Calculated properties

Calculations on CuC4ONH7Cl (space group C2/m) with r2SCAN+rVV10 and r2SCAN yield an electron Frohlich coupling of 2.84, an electron polaron binding of 87 meV, an electron polaron mass of 6.3 m_e, a hole Frohlich coupling of 4.46, a hole polaron binding of 141 meV and a mean longitudinal polar phonon of 29 meV.
With r2SCAN+rVV10 and r2SCAN, we obtain for monoclinic Al4(P2S6)3 (space group #5) an electron Frohlich coupling of 0.969, an electron polaron binding of 43 meV, an electron polaron mass of 0.91 m_e and a mean longitudinal polar phonon of 43 meV.
Calculations on orthorhombic LaYSe3 (space group #62) with r2SCAN+rVV10 and r2SCAN yield an electron Frohlich coupling of 1.06, an electron polaron binding of 28 meV, an electron polaron mass of 0.51 m_e and a mean longitudinal polar phonon of 26 meV.
With r2SCAN+rVV10 and r2SCAN, we obtain for AgGaSiSe4 (space group I-4) an electron Frohlich coupling of 0.412, an electron polaron binding of 12 meV, an electron polaron mass of 0.24 m_e, a hole Frohlich coupling of 0.854, a hole polaron binding of 25 meV and a hole polaron mass of 1.1 m_e.
With r2SCAN+rVV10 and r2SCAN, we obtain for trigonal BaCa2S3 (space group #164) an electron Frohlich coupling of 1.70, an electron polaron binding of 67 meV, an electron polaron mass of 0.63 m_e, a hole Frohlich coupling of 2.02, a hole polaron binding of 80 meV and a hole polaron mass of 0.97 m_e.
Calculations on YAg(SO4)2 (space group P21/m) with DFT-r2SCAN yield an electron Frohlich coupling of 3.49, an electron polaron binding of 159 meV, an electron polaron mass of 1.3 m_e, a hole Frohlich coupling of 8.51 and a mean longitudinal polar phonon of 44 meV.
With DFT-r2SCAN, we obtain for Rb(HF)(H2PO4) (space group Pna21) an electron Frohlich coupling of 4.16, an electron polaron binding of 232 meV, an electron polaron mass of 1.4 m_e, a hole Frohlich coupling of 25.4 and a mean longitudinal polar phonon of 53 meV.
Calculations on orthorhombic Li2CdSiO4 (space group #31) with DFT-r2SCAN yield an electron Frohlich coupling of 1.77, an electron polaron binding of 126 meV, an electron polaron mass of 0.60 m_e, a hole Frohlich coupling of 4.59, a hole polaron binding of 342 meV and a mean longitudinal polar phonon of 70 meV.
Calculations on KLuS2 (space group R-3m) with DFT-r2SCAN yield an electron Frohlich coupling of 1.92, an electron polaron binding of 70 meV, an electron polaron mass of 0.81 m_e, a hole Frohlich coupling of 2.21, a hole polaron binding of 81 meV and a hole polaron mass of 1.3 m_e.
With DFT-r2SCAN, we obtain for BaGeOF4 (space group Pbcm) an electron Frohlich coupling of 4.15, an electron polaron binding of 183 meV, an electron polaron mass of 1.6 m_e, a hole Frohlich coupling of 11.6 and a mean longitudinal polar phonon of 41 meV.
Calculations on monoclinic CdZn2Te3 (space group #9) with r2SCAN+rVV10 and r2SCAN yield an electron Frohlich coupling of 0.261, an electron polaron binding of 6.1 meV, an electron polaron mass of 0.11 m_e, a hole Frohlich coupling of 0.567 and a hole polaron binding of 13 meV.
With DFT-r2SCAN, we obtain for α-Y2Si2O7 an electron Frohlich coupling of 2.95, an electron polaron binding of 184 meV, an electron polaron mass of 1.2 m_e, a hole Frohlich coupling of 14.2 and a mean longitudinal polar phonon of 60 meV.
Calculations on YAsTe (space group Pnma) with r2SCAN+rVV10 and r2SCAN yield an electron Frohlich coupling of 0.158, an electron polaron binding of 3.4 meV, an electron polaron mass of 0.18 m_e and a mean longitudinal polar phonon of 22 meV.
With r2SCAN+rVV10 and r2SCAN, we obtain for monoclinic Sr2AlGeAs (space group #11) an electron Frohlich coupling of 0.635, an electron polaron binding of 13 meV, an electron polaron mass of 0.46 m_e, a hole Frohlich coupling of 0.545, a hole polaron binding of 11 meV and a hole polaron mass of 0.25 m_e.
With DFT-r2SCAN, we obtain for triclinic K4PbO4 (space group #2) an electron Frohlich coupling of 3.08, an electron polaron binding of 126 meV, an electron polaron mass of 1.1 m_e and a mean longitudinal polar phonon of 39 meV.
With DFT-r2SCAN, we obtain for monoclinic YAg3P2S8 (space group #15) an electron Frohlich coupling of 1.81, an electron polaron binding of 40 meV, an electron polaron mass of 1.1 m_e, a hole Frohlich coupling of 3.41 and a hole polaron binding of 79 meV.
Calculations on monoclinic AgGa(SeO4)2 (space group #12) with DFT-r2SCAN yield an electron Frohlich coupling of 2.26, an electron polaron binding of 102 meV, an electron polaron mass of 0.66 m_e, a hole Frohlich coupling of 8.60 and a mean longitudinal polar phonon of 44 meV.
Calculations on orthorhombic CsPrCdTe3 (space group #63) with r2SCAN+rVV10 and r2SCAN yield an electron Frohlich coupling of 1.82, an electron polaron binding of 31 meV, an electron polaron mass of 0.82 m_e, a hole Frohlich coupling of 1.72, a hole polaron binding of 29 meV and a hole polaron mass of 0.67 m_e.
Calculations on rhombohedral CsMgH3 (space group #166) with DFT-r2SCAN yield an electron Frohlich coupling of 1.26, an electron polaron binding of 136 meV, an electron polaron mass of 0.51 m_e, a hole Frohlich coupling of 2.38 and a hole polaron binding of 260 meV.
Calculations on LuCuO3 (space group Pnma) with DFT-r2SCAN yield an electron Frohlich coupling of 0.893, an electron polaron binding of 40 meV, an electron polaron mass of 1.4 m_e and a mean longitudinal polar phonon of 44 meV.
Calculations on monoclinic KGaCr2O8 (space group #12) with DFT-r2SCAN yield an electron Frohlich coupling of 5.56, a hole Frohlich coupling of 5.40, a hole polaron binding of 286 meV and a mean longitudinal polar phonon of 50 meV.
With DFT-r2SCAN, we obtain for tetragonal Ag2BeSnS4 (space group #82) an electron Frohlich coupling of 0.426, an electron polaron binding of 15 meV, an electron polaron mass of 0.23 m_e, a hole Frohlich coupling of 0.939, a hole polaron binding of 35 meV and a mean longitudinal polar phonon of 36 meV.
With r2SCAN+rVV10 and r2SCAN, we obtain for tetragonal Sr4GeP4 (space group #137) an electron Frohlich coupling of 1.23, an electron polaron binding of 41 meV, an electron polaron mass of 0.94 m_e, a hole Frohlich coupling of 1.42, a hole polaron binding of 47 meV and a hole polaron mass of 1.5 m_e.
With DFT-r2SCAN, we obtain for ZnIn2SnP4 (space group I-42m) an electron Frohlich coupling of 0.112, an electron polaron binding of 4.6 meV, an electron polaron mass of 0.092 m_e, a hole Frohlich coupling of 0.249, a hole polaron binding of 10 meV and a mean longitudinal polar phonon of 41 meV.